CO5Tl2 [Cmcm] by r²SCAN+rVV10 => magnetic moment per formula unit 0.00 μB
MnNi3Te4 [P-43m] by LDA (remark: not the ground state) => magnetic moment per formula unit 2.68 μB
La6Ni3P16Pd3S [P-43n] by r²SCAN => magnetic moment per formula unit 0.00 μB
Ca2AlVO5 [Cm] by r²SCAN+U => magnetic moment per formula unit 0.00 μB
BiF3Sc2 [P2/m] by r²SCAN+rVV10 => magnetic moment per formula unit 0.00 μB
Bi2FeLaO6 [R3] by LAK (remark: another spin order may be lower) => magnetic moment per formula unit 5.0 μB
Co20FeMnNi2 [Amm2] by r²SCAN (remark: another spin order may be lower) => magnetic moment per formula unit 42.90 μB
Ag2BaS4Si [I-42m] by r²SCAN => magnetic moment per formula unit 0.00 μB
BaGd2O4 [Cmcm] by r²SCAN => magnetic moment per formula unit 0.00 μB
AmCs4O5 [I4] by r²SCAN => magnetic moment per formula unit 0.00 μB
MnO3Tl2 [Pnma] by PBE+U (remark: another spin order may be lower) => magnetic moment per formula unit 3.0 μB
Ge3Mn2Sc3 [Cmcm] by PBE => magnetic moment per formula unit 0.00 μB
SbScSe3 [R3m] by r²SCAN+rVV10 => magnetic moment per formula unit 0.00 μB
GdMo4Na5O16 [I41/a] by r²SCAN (remark: the magnetic order is undecided) => magnetic moment per formula unit 7.00 μB
CsO6PaTe [Imma] by r²SCAN => magnetic moment per formula unit 0.00 μB
Se8SnV3 [P-3m1] by LDA (remark: another spin order may be lower) => magnetic moment per formula unit 2.73 μB
N6Sc2Zr3 [C2/m] by r²SCAN => magnetic moment per formula unit 0.00 μB
FrMnAlF6 [Imma] by r²SCAN+U => magnetic moment per formula unit 0.00 μB
thallium bismuth selenide [R-3m] by r²SCAN+rVV10 => magnetic moment per formula unit 0.00 μB
Cs2Cu3F12Hf [R-3m] by r²SCAN (remark: the magnetic order is undecided) => magnetic moment per formula unit 1.00 μB
CoMnNi8Pd2 [I4mm] by r²SCAN (remark: another spin order may be lower) => magnetic moment per formula unit 11.99 μB
CaPt4B [P6/mmm] by r²SCAN => magnetic moment per formula unit 0.00 μB
AgCl2O2Os [Amm2] by r²SCAN => magnetic moment per formula unit 0.00 μB
CoPd [R-3m] by PBEsol => magnetic moment per formula unit 2.18 μB
C4CrHfSi2 [P3m1] by rMS-RPBEl (remark: another spin order may be lower) => magnetic moment per formula unit 2.0 μB
Bi3CsHf12In3 [Amm2] by r²SCAN+rVV10 => magnetic moment per formula unit 0.00 μB
In3PS3 [P3m1] by r²SCAN+rVV10 => magnetic moment per formula unit 0.00 μB
BFeRu2 [P63/mmc] by r²SCAN => magnetic moment per formula unit 0.00 μB
FeCu12In3 [P4/mmm] by HSE06 (remark: doubtful: the run may have ended in a false, metastable or unconverged electronic or spin state; another spin order may be lower) => magnetic moment per formula unit 2.92 μB
AgGdTe2 [P3m1] by r²SCAN+rVV10 => magnetic moment per formula unit 0.00 μB
GaScTi [P4/nmm] by WC => magnetic moment per formula unit 0.26 μB
HgPt2I6 [P1] by r²SCAN+rVV10 => magnetic moment per formula unit 0.00 μB